Calculated properties

formula & symmetry & functional & result \\
\hline
CuCdSe$_2$O$_6$ & P2$_1$/c, monoclinic & r2SCAN+rVV10 & unit-cell volume (40 atoms) 554.8 Å³ \\
SnLi$_2$Se$_2$Cl$_2$ & R$\bar{3}$m, rhombohedral & DFT (r2SCAN) & unit-cell volume (hexagonal axes, Z = 3) 501.5 Å³; volume per atom 23.88 Å³ \\